- monoclinic Cr$_2$P$_5$O$_{16}$ [P2/c]: r²SCAN+U volume magnetization μ$_{0M}$ 0.19 T
- tetragonal Ca$_2$Cu$_4$Si$_3$P [P4mm]: r2SCAN zz component of the P electric-field-gradient tensor in its principal axis system 2.86 ×10²¹ V/m², η$_Q$(P) 0.00
- trigonal PbMnBr$_6$ [P$\bar{3}$1m]: r²SCAN+U+rVV10 magnitude of m$_s$(Mn) with SOC 3.61 Bohr magnetons, net spin moment with SOC 3.04 μB per formula unit
- zinc-blende BeSe, native Se interstitial (Se$_{\mathrm{i}}$): r²SCAN with HSE06 band edges (+2/+1) CTL above the VBM 0.30 eV, (+2/+1) CTL below the CBM 3.19 eV, (+1/0) CTL above the VBM 0.58 eV, (+1/0) CTL below the CBM 2.92 eV
- monoclinic SnO(SO$_4$) [C2/c], conduction-band electrons: HSE06+SOC Seebeck coefficient at 600 K and a carrier concentration of 1e+18 cm⁻³ -520 μV K⁻¹, Seebeck coefficient at 600 K and a carrier concentration of 1e+19 cm⁻³ -324 μV K⁻¹, Seebeck coefficient at 600 K and a carrier concentration of 1e+20 cm⁻³ -144 μV K⁻¹
- monoclinic Ca$_8$IrIn$_2$ [C2/m]: r2SCAN unscreened Drude plasma energy 2.04 eV, minimum unscreened plasma energy over polarizations 1.80 eV, position of the lowest plasmon resonance 10.21 eV, negative of the ratio of the real to the imaginary part of the permittivity at 633 nm 0.33, solar absorptance α$_s$ (opaque) 45 %, T$_{vis}$ of a 10 nm film 34 %
- monoclinic Sb$_2$S$_3$ [C2/m], p-type carriers: HSE06+SOC Seebeck coefficient at room temperature and a carrier concentration of 1e+18 cm⁻³ 528 μV K⁻¹, Seebeck coefficient at room temperature and a carrier concentration of 1e+19 cm⁻³ 331 μV K⁻¹, Seebeck coefficient at room temperature and a carrier concentration of 1e+20 cm⁻³ 149 μV K⁻¹, Seebeck coefficient at room temperature and a carrier concentration of 1e+21 cm⁻³ 53 μV K⁻¹
- hexagonal Sc$_3$Ru$_3$Ge$_2$P [P$\bar{6}$2m]: r2SCAN L* (CIELAB colour) 74, CIELAB a* 0.00, b* 1, chroma (C*$_{ab}$) 1
- trigonal W$_5$VN$_6$ [P3m1]: r2SCAN formation energy per atom -0.28 eV/atom
- tetragonal Li$_2$ZnSiTe$_4$ [I$\bar{4}$2m]: AMSET without the carriers' screening of phonons (r²SCAN's bands fitted to HSE06's, with spin-orbit coupling) electron mobility at 900 K (AMSET) 31 cm² V⁻¹ s⁻¹, thermoelectric power from AMSET for 10¹⁹ electrons/cm³ at 900 K -354 μV K⁻¹, μ$_e$ (AMSET, 900 K, second-best axis) 34 cm² V⁻¹ s⁻¹, intrinsic electron–polar-phonon scattering rate at 900 K 150.8 per ps, relative contribution of polar optical phonons to electron scattering in the pure crystal at 900 K 92 %, AMSET n-type conductivity at 900 K for n = 10¹⁹ cm⁻³ 41 S/cm
- B2 TiNi [Pm-3m]: OFR2 stiffness matrix element C33 204 GPa, stiffness matrix element C44 49.7 GPa, stiffness matrix element C66 49.7 GPa [experiment: C44 40 GPa (B2)]
- monoclinic Pb$_2$SnZnS$_4$ [Pm]: r2SCAN lowest zone-centre optic mode frequency (negative when imaginary) 16.73 cm^-1, relative permittivity ε$_r$ (electronic contribution, averaged over directions) 7.137, polarization-averaged long-wavelength refractive index 2.672
- orthorhombic BaSrMnTe$_3$ [Cmcm]: r²SCAN+rVV10 magnetization M 0.00 μB/atom
- SrGa2Si2O8 [C2/c]: r2SCAN rms displacement of Sr along the a axis at 298 K 0.115 angstrom, root-mean-square displacement of strontium atoms along b at 298 K 0.132 angstrom, rms vibrational amplitude of strontium in the c direction at 298 K 0.092 angstrom, rms displacement of Ga along the a axis at 298 K 0.081 angstrom, root-mean-square displacement of gallium atoms along b at 298 K 0.088 angstrom, rms vibrational amplitude of gallium in the c direction at 298 K 0.083 angstrom
- rhombohedral ScTaN$_2$ [R$\bar{3}$m]: r2SCAN B$_0$ 281 GPa
- rhombohedral SrSnZr$_2$O$_6$ [R3], at 16 GPa: PET-OMAD-S (machine-learned potential) V/N 12.5 Å³/atom